According to r2SCAN meta-GGA, LaInSnGe (Pmmm) has a quadrupole coupling size (In) of 147 MHz, a highest NQR line (In) of 24.1 MHz, a field gradient Vzz (Sn) of 17.2 ×10²¹ V/m², a field gradient's asymmetry (Sn) of 0.43, a field gradient Vzz (Ge) of 14.4 ×10²¹ V/m² and a field gradient's asymmetry (Ge) of 0.27.

According to r2SCAN+rVV10 with HSE06 band edges, a hydrogen interstitial in orthorhombic Ag₃NbS₂Se₂ (Cmm2, no. 35) has a zero phonon line (electron capture at charge +1) of 1.23 eV, a relaxation energy (electron capture at charge +1) of 0.20 eV, a mean phonon energy (electron capture at charge +1) of 75 meV, a classical barrier to nonradiative capture (electron capture at charge +1) of 1.30 eV, an emission peak if radiative (electron capture at charge +1) of 1.03 eV and an emission width at 300 K (electron capture at charge +1) of 0.31 eV.

According to r2SCAN+rVV10, rhombohedral Cl₆EuFr₂Rb (R3̄m, no. 166) has a mean Bader basin volume (Fr) of 46.9 Å³, a mean Bader basin volume (Rb) of 26.6 Å³, a mean Bader basin volume (Eu) of 16.6 Å³ and a mean Bader basin volume (Cl) of 36.8 Å³.

At the SevenNet-l3i5 (machine-learned potential) level, Hf4SnPbAs6 (I-42m) (+0.8% biaxial strain in the (100) plane) shows a lowest optical phonon at the zone centre (negative if imaginary) of 27.00 cm⁻¹.

At the r2SCAN with HSE06 band edges level, an iron dopant on a scandium site in orthorhombic S₂Sc₂Se (Immm, no. 71) (in the growth that favours it most) shows a formation energy with Fermi level at valence band top (charge +2) of 1.14 eV, a formation energy with Fermi level at valence band top (charge +1) of 0.86 eV, a formation energy with Fermi level at valence band top (charge 0) of 0.98 eV, a formation energy with Fermi level at valence band top (charge -1) of 2.12 eV and a formation energy with Fermi level at valence band top (charge -2) of 4.36 eV.

According to r2SCAN meta-GGA, triclinic Au₂CuPS₄ (P1, no. 1) has a volume of 20 Å³/atom.

According to r2SCAN meta-GGA, LiBH2 (Cm) has an electron density of states mass of 0.62 m_e, an effective density of conduction states at 300 K of 1.2e+19 per cm³, a distance to the next conduction band of 2.84 eV, a hole mass of 0.61 m_e, a hole density of states mass of 2.2 m_e and an effective density of valence states at 300 K of 8e+19 per cm³.

At the r2SCAN meta-GGA level, a (111)-oriented monoclinic AsInPd₂ surface (P2₁/c, no. 14) shows a work function of 4.7 eV.